| Crystal | Symmetry | Theory | DOS at the Fermi level [per eV per atom] |
|---|---|---|---|
| TiAgAl | Imma | r2SCAN | 0.48 |
| CaCuGaGe2 | I-4m2 | r2SCAN | 0.21 |
| Ag2Au4Ga | C2/m | r2SCAN | 0.27 |
| BaAu4In4 | P42/nmc | r2SCAN | 0.43 |
| Nb4MnPt5 | P4/mmm | r2SCAN | 0.42 |
| CsLuCuTe3 | P21/m | r²SCAN+rVV10 | 0.40 |
| Ba3AgZn2 | P4/mmm | r2SCAN | 1.02 |
| Ca7Rh20B14 | Fmmm | r2SCAN | 0.20 |
| Au2SnP2 | Cmcm | r2SCAN | 0.34 |
| Cu2Au | Pnma | r2SCAN | 0.30 |
| La2AgAuGe2 | P-6m2 | r2SCAN | 0.16 |
| Y4CoRh3 | P4/mmm | r2SCAN | 0.36 |